First-principles data

Crystal  Symmetry  Case  Functional  Remark  Result
BaMgBiF  P4/nmm  n-type carriers  r2SCAN+SOC  The undoped crystal's own electrons and holes change the coefficient by 10 μV/K or more up to 10¹⁸ per cm³ at 900 K, and the second set's often at heavier doping and lower temperature too. Those values hang on the gap, and on giving electrons and holes the same relaxation time. r2SCAN usually makes a gap too narrow. HSE06 gives these bands a gap of 0.90 eV  Seebeck coefficient at 300 K (doping 1e+18 per cm³) -386 μV/K; Seebeck coefficient at 300 K (doping 1e+19 per cm³) -196 μV/K; Seebeck coefficient at 300 K (doping 1e+20 per cm³) -64 μV/K; Seebeck coefficient at 300 K (doping 1e+21 per cm³) -37 μV/K
Sc3HfZr2N6  C2/m  -  r2SCAN meta-GGA  -  quadrupole coupling size (Zr) 0.610 MHz; highest NQR line (Zr) 0.182 MHz
Sr3Fe2O4Cl2  I4/mmm  -  r2SCAN+U  -  electrons per atom (filled shells, Fe 3d) 6.1; band centre from the valence band top (filled shells, Fe 3d) -3.75 eV; electrons per atom (filled shells, O 2p) 5.3; band centre from the valence band top (filled shells, O 2p) -2.92 eV; electrons per atom (filled shells, Cl 3p) 5.7; band centre from the valence band top (filled shells, Cl 3p) -3.82 eV
La2GeBr2  P-3m1  -  rev-vdW-DF2  -  formation energy -1.69 eV/atom